r²SCAN with spin–orbit coupling run on Cd2SeS (I-42d), CB electrons finished: Seebeck coefficient at 300 K (doping 1e+18 per cm³) = -233 μV/K, Seebeck coefficient at 300 K (doping 1e+19 per cm³) = -82 μV/K, Seebeck coefficient at 300 K (doping 1e+20 per cm³) = -23 μV/K
r²SCAN with spin–orbit coupling run on AgBi3O2(PO4)2 (P1), holes finished: Seebeck coefficient at 300 K (doping 1e+18 per cm³) = 677 μV/K, Seebeck coefficient at 300 K (doping 1e+19 per cm³) = 479 μV/K, Seebeck coefficient at 300 K (doping 1e+20 per cm³) = 285 μV/K, Seebeck coefficient at 300 K (doping 1e+21 per cm³) = 110 μV/K
HSE06 with spin–orbit coupling run on Zn2GeSiAs4 (I-42m), holes finished: Seebeck coefficient at 300 K (doping 1e+18 per cm³) = 362 μV/K, Seebeck coefficient at 300 K (doping 1e+19 per cm³) = 207 μV/K, Seebeck coefficient at 300 K (doping 1e+20 per cm³) = 103 μV/K, Seebeck coefficient at 300 K (doping 1e+21 per cm³) = 36 μV/K
HSE06 with spin–orbit coupling run on BaGeTeO6 (P312), holes finished: Seebeck coefficient at 300 K (doping 1e+18 per cm³) = 774 μV/K, Seebeck coefficient at 300 K (doping 1e+19 per cm³) = 575 μV/K, Seebeck coefficient at 300 K (doping 1e+20 per cm³) = 378 μV/K, Seebeck coefficient at 300 K (doping 1e+21 per cm³) = 186 μV/K
r²SCAN with spin–orbit coupling run on TmMgGa (P-62m), holes (remark: The undoped crystal's own electrons and holes change the coefficient by 10 μV/K or more up to 10²⁰ per cm³ at 300 K, up to 10²¹ at 600 K and up to 10²¹ at 900 K, and the second set's often at heavier doping and lower temperature too. Those values, of which some even have their sign reversed, hang on the overlap, and on giving electrons and holes the same relaxation time. r2SCAN can close a real gap. In the DFT code and without spin-orbit coupling, HSE06 gives these bands no gap) finished: Seebeck coefficient at 300 K (doping 1e+18 per cm³) = -18 μV/K, Seebeck coefficient at 300 K (doping 1e+19 per cm³) = -18 μV/K, Seebeck coefficient at 300 K (doping 1e+20 per cm³) = -17 μV/K, Seebeck coefficient at 300 K (doping 1e+21 per cm³) = 20 μV/K
r²SCAN with spin–orbit coupling run on CaMgNiH4 (P2_13), holes finished: Seebeck coefficient at 300 K (doping 1e+18 per cm³) = 751 μV/K, Seebeck coefficient at 300 K (doping 1e+19 per cm³) = 553 μV/K, Seebeck coefficient at 300 K (doping 1e+20 per cm³) = 355 μV/K, Seebeck coefficient at 300 K (doping 1e+21 per cm³) = 160 μV/K
r²SCAN with spin–orbit coupling run on NaLiS (P4/nmm), holes finished: Seebeck coefficient at 300 K (doping 1e+18 per cm³) = 668 μV/K, Seebeck coefficient at 300 K (doping 1e+19 per cm³) = 471 μV/K, Seebeck coefficient at 300 K (doping 1e+20 per cm³) = 279 μV/K, Seebeck coefficient at 300 K (doping 1e+21 per cm³) = 115 μV/K
r²SCAN with spin–orbit coupling run on AuSbO3 (C2/m), holes (remark: The undoped crystal's own electrons and holes change the coefficient by 10 μV/K or more up to 10²⁰ per cm³ at 300 K, up to 10²⁰ at 600 K and up to 10²¹ at 900 K, and the second set's often at heavier doping and lower temperature too. Those values, of which some even have their sign reversed, hang on the overlap, and on giving electrons and holes the same relaxation time. r2SCAN can close a real gap. HSE06 gives these bands a gap of 0.44 eV) finished: Seebeck coefficient at 300 K (doping 1e+18 per cm³) = -11 μV/K, Seebeck coefficient at 300 K (doping 1e+19 per cm³) = 1 μV/K, Seebeck coefficient at 300 K (doping 1e+20 per cm³) = 73 μV/K, Seebeck coefficient at 300 K (doping 1e+21 per cm³) = 38 μV/K
HSE06 with spin–orbit coupling run on CaIr2P2 (P3221), electrons finished: Seebeck coefficient at 300 K (doping 1e+18 per cm³) = -587 μV/K, Seebeck coefficient at 300 K (doping 1e+19 per cm³) = -390 μV/K, Seebeck coefficient at 300 K (doping 1e+20 per cm³) = -206 μV/K, Seebeck coefficient at 300 K (doping 1e+21 per cm³) = -76 μV/K
HSE06 with spin–orbit coupling run on BaSr(SeO4)2 (R-3), holes (remark: The holes are so heavy that they may hop rather than move in bands, which the calculation assumes) finished: Seebeck coefficient at 300 K (doping 1e+18 per cm³) = 742 μV/K, Seebeck coefficient at 300 K (doping 1e+19 per cm³) = 544 μV/K, Seebeck coefficient at 300 K (doping 1e+20 per cm³) = 350 μV/K, Seebeck coefficient at 300 K (doping 1e+21 per cm³) = 179 μV/K
r²SCAN with spin–orbit coupling run on CuBS2 (I-42d), CB electrons finished: Seebeck coefficient at 300 K (doping 1e+18 per cm³) = -396 μV/K, Seebeck coefficient at 300 K (doping 1e+19 per cm³) = -206 μV/K, Seebeck coefficient at 300 K (doping 1e+20 per cm³) = -70 μV/K, Seebeck coefficient at 300 K (doping 1e+21 per cm³) = -42 μV/K
r²SCAN with spin–orbit coupling run on Zn5SeS4 (I-4m2), holes finished: Seebeck coefficient at 300 K (doping 1e+18 per cm³) = 511 μV/K, Seebeck coefficient at 300 K (doping 1e+19 per cm³) = 321 μV/K, Seebeck coefficient at 300 K (doping 1e+20 per cm³) = 167 μV/K, Seebeck coefficient at 300 K (doping 1e+21 per cm³) = 62 μV/K
r²SCAN with spin–orbit coupling run on Na3RuH7 (P4_2/mnm), CB electrons finished: Seebeck coefficient at 300 K (doping 1e+18 per cm³) = -552 μV/K, Seebeck coefficient at 300 K (doping 1e+19 per cm³) = -355 μV/K, Seebeck coefficient at 300 K (doping 1e+20 per cm³) = -168 μV/K, Seebeck coefficient at 300 K (doping 1e+21 per cm³) = -36 μV/K
HSE06 with spin–orbit coupling run on cubic iron diselenide, CB electrons finished: Seebeck coefficient at 300 K (doping 1e+18 per cm³) = -383 μV/K, Seebeck coefficient at 300 K (doping 1e+19 per cm³) = -195 μV/K, Seebeck coefficient at 300 K (doping 1e+20 per cm³) = -60 μV/K
HSE06 with spin–orbit coupling run on Sn5O2(PO4)2 (P-1), CB electrons finished: Seebeck coefficient at 300 K (doping 1e+18 per cm³) = -502 μV/K, Seebeck coefficient at 300 K (doping 1e+19 per cm³) = -304 μV/K, Seebeck coefficient at 300 K (doping 1e+20 per cm³) = -112 μV/K, Seebeck coefficient at 300 K (doping 1e+21 per cm³) = -23 μV/K
HSE06 with spin–orbit coupling run on CuGaOS (P21/c), electrons finished: Seebeck coefficient at 300 K (doping 1e+18 per cm³) = -307 μV/K, Seebeck coefficient at 300 K (doping 1e+19 per cm³) = -131 μV/K, Seebeck coefficient at 300 K (doping 1e+20 per cm³) = -36 μV/K
r²SCAN with spin–orbit coupling run on La2YScS6 (P2_1/c), CB electrons finished: Seebeck coefficient at 300 K (doping 1e+18 per cm³) = -556 μV/K, Seebeck coefficient at 300 K (doping 1e+19 per cm³) = -360 μV/K, Seebeck coefficient at 300 K (doping 1e+20 per cm³) = -190 μV/K, Seebeck coefficient at 300 K (doping 1e+21 per cm³) = -99 μV/K
r²SCAN with spin–orbit coupling run on barium hexafluoroarsenate (Ba(AsF6)2) (P1), CB electrons finished: Seebeck coefficient at 300 K (doping 1e+18 per cm³) = -488 μV/K, Seebeck coefficient at 300 K (doping 1e+19 per cm³) = -292 μV/K, Seebeck coefficient at 300 K (doping 1e+20 per cm³) = -120 μV/K, Seebeck coefficient at 300 K (doping 1e+21 per cm³) = -24 μV/K
r²SCAN with spin–orbit coupling run on KPd2O3 (R-3m), holes (remark: The undoped crystal's own electrons and holes change the coefficient by 10 μV/K or more up to 10¹⁹ per cm³ at 600 K and up to 10²⁰ at 900 K, and the second set's often at heavier doping and lower temperature too. Those values hang on the gap, and on giving electrons and holes the same relaxation time. r2SCAN usually makes a gap too narrow. HSE06 gives these bands a gap of 1.71 eV) finished: Seebeck coefficient at 300 K (doping 1e+18 per cm³) = 590 μV/K, Seebeck coefficient at 300 K (doping 1e+19 per cm³) = 392 μV/K, Seebeck coefficient at 300 K (doping 1e+20 per cm³) = 197 μV/K, Seebeck coefficient at 300 K (doping 1e+21 per cm³) = 56 μV/K
HSE06 with spin–orbit coupling run on tetragonal SrSnO3 (I4/mcm), holes finished: Seebeck coefficient at 300 K (doping 1e+18 per cm³) = 741 μV/K, Seebeck coefficient at 300 K (doping 1e+19 per cm³) = 543 μV/K, Seebeck coefficient at 300 K (doping 1e+20 per cm³) = 345 μV/K, Seebeck coefficient at 300 K (doping 1e+21 per cm³) = 155 μV/K
HSE06 with spin–orbit coupling run on Li7NbO6 (R3), electrons finished: Seebeck coefficient at 300 K (doping 1e+18 per cm³) = -772 μV/K, Seebeck coefficient at 300 K (doping 1e+19 per cm³) = -574 μV/K, Seebeck coefficient at 300 K (doping 1e+20 per cm³) = -376 μV/K, Seebeck coefficient at 300 K (doping 1e+21 per cm³) = -188 μV/K
r²SCAN with spin–orbit coupling run on rutile zinc(II) fluoride (P4_2/mnm), holes finished: Seebeck coefficient at 300 K (doping 1e+18 per cm³) = 794 μV/K, Seebeck coefficient at 300 K (doping 1e+19 per cm³) = 597 μV/K, Seebeck coefficient at 300 K (doping 1e+20 per cm³) = 406 μV/K, Seebeck coefficient at 300 K (doping 1e+21 per cm³) = 239 μV/K
HSE06 with spin–orbit coupling run on As2TeSe2 (C2/m), CB electrons finished: Seebeck coefficient at 300 K (doping 1e+18 per cm³) = -404 μV/K, Seebeck coefficient at 300 K (doping 1e+19 per cm³) = -210 μV/K, Seebeck coefficient at 300 K (doping 1e+20 per cm³) = -60 μV/K, Seebeck coefficient at 300 K (doping 1e+21 per cm³) = -37 μV/K
HSE06 with spin–orbit coupling run on Na2UW2O10 (P-1), CB electrons (remark: The electrons are so heavy that they may hop rather than move in bands, which the calculation assumes) finished: Seebeck coefficient at 300 K (doping 1e+18 per cm³) = -777 μV/K, Seebeck coefficient at 300 K (doping 1e+19 per cm³) = -578 μV/K, Seebeck coefficient at 300 K (doping 1e+20 per cm³) = -379 μV/K, Seebeck coefficient at 300 K (doping 1e+21 per cm³) = -175 μV/K
r²SCAN with spin–orbit coupling run on KZn(CO3)F (P-6c2), holes finished: Seebeck coefficient at 300 K (doping 1e+18 per cm³) = 707 μV/K, Seebeck coefficient at 300 K (doping 1e+19 per cm³) = 508 μV/K, Seebeck coefficient at 300 K (doping 1e+20 per cm³) = 311 μV/K, Seebeck coefficient at 300 K (doping 1e+21 per cm³) = 126 μV/K
r²SCAN with spin–orbit coupling run on ZnPSeS2 (C2/m), electrons finished: Seebeck coefficient at 300 K (doping 1e+18 per cm³) = -342 μV/K, Seebeck coefficient at 300 K (doping 1e+19 per cm³) = -161 μV/K, Seebeck coefficient at 300 K (doping 1e+20 per cm³) = -77 μV/K, Seebeck coefficient at 300 K (doping 1e+21 per cm³) = -54 μV/K
r²SCAN with spin–orbit coupling run on rocksalt lanthanum monoarsenide, holes (remark: The undoped crystal's own electrons and holes change the coefficient by 10 μV/K or more up to 10¹⁹ per cm³ at 300 K, up to 10²⁰ at 600 K and up to 10²⁰ at 900 K, and the second set's often at heavier doping and lower temperature too. Those values, of which some even have their sign reversed, hang on the overlap, and on giving electrons and holes the same relaxation time. r2SCAN can close a real gap. HSE06 gives these bands no gap) finished: Seebeck coefficient at 300 K (doping 1e+18 per cm³) = -57 μV/K, Seebeck coefficient at 300 K (doping 1e+19 per cm³) = -24 μV/K, Seebeck coefficient at 300 K (doping 1e+20 per cm³) = 78 μV/K, Seebeck coefficient at 300 K (doping 1e+21 per cm³) = 57 μV/K
r²SCAN with spin–orbit coupling run on RbSmO2 (R-3m), CB electrons finished: Seebeck coefficient at 300 K (doping 1e+18 per cm³) = -531 μV/K, Seebeck coefficient at 300 K (doping 1e+19 per cm³) = -335 μV/K, Seebeck coefficient at 300 K (doping 1e+20 per cm³) = -152 μV/K, Seebeck coefficient at 300 K (doping 1e+21 per cm³) = -41 μV/K
r²SCAN with spin–orbit coupling run on Hg2CdSeS2 (Cmc2_1), holes (remark: The undoped crystal's own electrons and holes change the coefficient by 10 μV/K or more up to 10¹⁹ per cm³ at 600 K and up to 10²⁰ at 900 K, and the second set's often at heavier doping and lower temperature too. Those values, of which some even have their sign reversed, hang on the gap, and on giving electrons and holes the same relaxation time. r2SCAN usually makes a gap too narrow. HSE06 gives these bands a gap of 0.79 eV) finished: Seebeck coefficient at 300 K (doping 1e+18 per cm³) = 533 μV/K, Seebeck coefficient at 300 K (doping 1e+19 per cm³) = 344 μV/K, Seebeck coefficient at 300 K (doping 1e+20 per cm³) = 173 μV/K, Seebeck coefficient at 300 K (doping 1e+21 per cm³) = 58 μV/K
HSE06 with spin–orbit coupling run on C12H12CdCl2N2O2 (P-1), holes finished: Seebeck coefficient at 300 K (doping 1e+18 per cm³) = 665 μV/K, Seebeck coefficient at 300 K (doping 1e+19 per cm³) = 466 μV/K, Seebeck coefficient at 300 K (doping 1e+20 per cm³) = 270 μV/K, Seebeck coefficient at 300 K (doping 1e+21 per cm³) = 88 μV/K
r²SCAN with spin–orbit coupling run on MgSnSb2 (I-42d), CB electrons (remark: The undoped crystal's own electrons and holes change the coefficient by 10 μV/K or more up to 10¹⁸ per cm³ at 900 K, and the second set's often at heavier doping and lower temperature too. Those values hang on the gap, and on giving electrons and holes the same relaxation time. r2SCAN usually makes a gap too narrow. HSE06 gives these bands a gap of 0.85 eV) finished: Seebeck coefficient at 300 K (doping 1e+18 per cm³) = -277 μV/K, Seebeck coefficient at 300 K (doping 1e+19 per cm³) = -176 μV/K, Seebeck coefficient at 300 K (doping 1e+20 per cm³) = -104 μV/K, Seebeck coefficient at 300 K (doping 1e+21 per cm³) = -45 μV/K
HSE06 with spin–orbit coupling run on TiGeO3 (I4/m), holes finished: Seebeck coefficient at 300 K (doping 1e+18 per cm³) = 513 μV/K, Seebeck coefficient at 300 K (doping 1e+19 per cm³) = 317 μV/K, Seebeck coefficient at 300 K (doping 1e+20 per cm³) = 144 μV/K, Seebeck coefficient at 300 K (doping 1e+21 per cm³) = 70 μV/K